rhombohedral KPrTe2 (No. 166) / r²SCAN+rVV10 / root-mean-square displacement of K along one axis at 298 K: 0.142 Å / root-mean-square displacement of Pr along one axis at 298 K: 0.109 Å / root-mean-square displacement of Te along one axis at 298 K: 0.111 Å
orthorhombic La3YV4O16 (No. 21) / DFT (r2SCAN) / root-mean-square displacement of La along one axis at 298 K: 0.074 Å / root-mean-square displacement of Y along one axis at 298 K: 0.077 Å / root-mean-square displacement of V along one axis at 298 K: 0.073 Å / root-mean-square displacement of O along one axis at 298 K: 0.103 Å
BaNd2PdO5 (P4/mbm) / DFT (r2SCAN) / root-mean-square displacement of Ba along one axis at 298 K: 0.094 Å / root-mean-square displacement of Nd along one axis at 298 K: 0.065 Å / root-mean-square displacement of Pd along one axis at 298 K: 0.061 Å / root-mean-square displacement of O along one axis at 298 K: 0.093 Å
monoclinic CuMg2InSe4 (No. 8) / r²SCAN+rVV10 / root-mean-square displacement of Cu along one axis at 298 K: 0.160 Å / root-mean-square displacement of Mg along one axis at 298 K: 0.136 Å / root-mean-square displacement of In along one axis at 298 K: 0.130 Å / root-mean-square displacement of Se along one axis at 298 K: 0.126 Å
trigonal Ag2ScAlO4 (No. 164) / DFT (r2SCAN) / root-mean-square displacement of Ag along one axis at 298 K: 0.093 Å / root-mean-square displacement of Sc along one axis at 298 K: 0.073 Å / root-mean-square displacement of Al along one axis at 298 K: 0.070 Å / root-mean-square displacement of O along one axis at 298 K: 0.075 Å
orthorhombic YAsTe (No. 62) / r²SCAN+rVV10 / root-mean-square displacement of Y along one axis at 298 K: 0.079 Å / root-mean-square displacement of As along one axis at 298 K: 0.083 Å / root-mean-square displacement of Te along one axis at 298 K: 0.080 Å
rhombohedral AuOF (No. 148) / DFT (r2SCAN) / root-mean-square displacement of Au along one axis at 298 K: 0.107 Å / root-mean-square displacement of O along one axis at 298 K: 0.115 Å / root-mean-square displacement of F along one axis at 298 K: 0.174 Å
rhombohedral Sr3MgIrO6 (No. 167) / DFT (r2SCAN) / root-mean-square displacement of Sr along one axis at 298 K: 0.075 Å / root-mean-square displacement of Mg along one axis at 298 K: 0.079 Å / root-mean-square displacement of Ir along one axis at 298 K: 0.055 Å / root-mean-square displacement of O along one axis at 298 K: 0.084 Å
monoclinic RhNbO4 (No. 13) / DFT (r2SCAN) / root-mean-square displacement of Rh along one axis at 298 K: 0.054 Å / root-mean-square displacement of Nb along one axis at 298 K: 0.063 Å / root-mean-square displacement of O along one axis at 298 K: 0.072 Å
NaTiSi2O6 (P-1) / r²SCAN+U / root-mean-square displacement of Na along one axis at 298 K: 0.116 Å / root-mean-square displacement of Ti along one axis at 298 K: 0.064 Å / root-mean-square displacement of Si along one axis at 298 K: 0.063 Å / root-mean-square displacement of O along one axis at 298 K: 0.083 Å
tetragonal Ca3MgS4 (No. 123) / DFT (r2SCAN) / root-mean-square displacement of Ca along one axis at 298 K: 0.087 Å / root-mean-square displacement of Mg along one axis at 298 K: 0.168 Å / root-mean-square displacement of S along one axis at 298 K: 0.096 Å
rhombohedral Ti2In2N (No. 166) / DFT (r2SCAN) / root-mean-square displacement of Ti along one axis at 298 K: 0.066 Å / root-mean-square displacement of In along one axis at 298 K: 0.088 Å / root-mean-square displacement of N along one axis at 298 K: 0.069 Å